[r2SCAN] Sr2Pd (Pnma): cell volume V = 393.0 Å³, number of atoms in the cell = 12
[r2SCAN+U] Sr2CoTaO6 (Fm-3m): cell volume V (Z = 4) = 469.6 Å³
[PBE] CuPt-ordered In2PAs: cell volume V (hexagonal axes) = 333.8 Å³, number of formula units Z = 3
[r2SCAN+rVV10] rock-salt SrPo: cell volume V = 316.0 Å³, number of atoms in the cell = 8
[r2SCAN+U] orthoferrite SmFeO3: cell volume V (20 atoms) = 233.8 Å³
[r2SCAN+U] Cu1 O3 Si1 (#51): cell volume V (10 atoms) = 115.6 Å³
[r2SCAN] Hf3MoC2N2 (R-3m): cell volume V (hexagonal axes) = 274.3 Å³, number of atoms in the cell = 24
[revTPSS] Ti3Co4Cu (R-3m): cell volume V (hexagonal axes) = 291.6 Å³, number of formula units Z = 3
[PET-MAD-S 1.6 (machine-learned potential)] Br2 Li1 N2 Sc1 (#14): cell volume V (Z = 2) = 283.1 Å³, volume per atom = 23.59 Å³
[r2SCAN+D3] rubidium lead bromide (RbPb2Br5) (#140): cell volume V (Z = 4) = 1027 Å³, volume per atom = 32.10 Å³
[PBE] C1 Cr1 N3 Ti7 (#5): cell volume V = 301.9 Å³, number of atoms in the cell = 24
[PBE] Ge2 O6 Zr1 (#21): cell volume V (Z = 2) = 356.0 Å³, volume per atom = 19.78 Å³
[PBEsol] tantalum niobium chromium nitride (TaNb2Cr2N5) (#44): cell volume V = 195.5 Å³, number of formula units Z = 2
[LDA] Ge1 Hf1 O4 (#65): cell volume V = 128.9 Å³, number of atoms in the cell = 12
[r2SCAN] Lu6UO12 (R-3): cell volume V (hexagonal axes, Z = 3) = 760.4 Å³, volume per atom = 13.34 Å³
[r2SCAN+rVV10] Cr3 Se2 Te1 (#166): cell volume V (hexagonal axes, 18 atoms) = 365.9 Å³
[LDA] TiPdAuIn (F-43m): cell volume V (16 atoms) = 264.0 Å³
[LDA+U] uranium oxide (UO3) (#19): cell volume V (Z = 4) = 210.8 Å³
[PET-OMat-S (machine-learned potential)] CsYZr2O6 (P4/mmm): cell volume V = 144.4 Å³, number of formula units Z = 1
[LDA] fluorite-type SiO2: cell volume V (Z = 4) = 91.92 Å³
[PBEsol] intermetallic Ta2Au (#139): cell volume V = 103.2 Å³, number of atoms in the cell = 6
[SevenNet-l3i5 (machine-learned potential)] intermetallic LaRu2Zn3 (#191): cell volume V (Z = 1) = 105.7 Å³
[r2SCAN+U+rVV10] Ga2Mo3O12 (Pbcn): cell volume V = 1057 Å³, number of formula units Z = 4
[PBEsol] ruthenium nickel silicide (RuNiSi) (#62): cell volume V = 141.1 Å³, number of atoms in the cell = 12
[r2SCAN] nickeline (NiAs): cell volume V = 56.38 Å³, number of formula units Z = 2
[PBEsol] tin lead telluride (SnPb3Te4) (#221): cell volume V (Z = 1) = 260.9 Å³
[PET-OMat-S (machine-learned potential)] MoCo2Ga (I4/mmm): cell volume V (Z = 2) = 100.3 Å³
[PBEsol] potassium barium tantalum sulfide (KBaTa2S6) (#164): cell volume V = 461.8 Å³, number of formula units Z = 2
[r2SCAN+rVV10] Cl1 O1 Sb1 (#62): cell volume V = 533.8 Å³, number of formula units Z = 8
[mBEEF] MgLaPt2Al2 (P-3m1): cell volume V = 116.6 Å³, number of atoms in the cell = 6
[PBE0] CaC2-type BaO2: cell volume V = 99.18 Å³, number of atoms in the cell = 6
[r2SCAN+rVV10] zinc beryllium telluride (ZnBeTe2) (#122): cell volume V (16 atoms) = 403.0 Å³